Calculated properties

crystal & space group & theory & result \\
\hline
V6Mo5Sn & No. 71 & r²SCAN & interband ε2 at 3 eV 24; interband ε2 at 5 eV 13 \\
La2NiPdSi4 & No. 38 & r²SCAN & interband ε2 at 0.5 eV 42; interband ε2 at 0.75 eV 24; interband ε2 at 1 eV 22; interband ε2 at 1.25 eV 21; interband ε2 at 1.5 eV 19; interband ε2 at 2 eV 16 \\
CuGa2Se4 & P-42m & r²SCAN & interband ε2 at 0.5 eV 8.7; interband ε2 at 0.75 eV 4.2; interband ε2 at 1 eV 1.8; interband ε2 at 1.25 eV 1.2; interband ε2 at 1.5 eV 1.6; interband ε2 at 2 eV 1.4 \\
PtRh3Te8 & No. 12 & r2SCAN+rVV10 & interband ε2 at 0.5 eV 26; interband ε2 at 0.75 eV 26; interband ε2 at 1 eV 23; interband ε2 at 1.25 eV 23; interband ε2 at 1.5 eV 24; interband ε2 at 2 eV 22 \\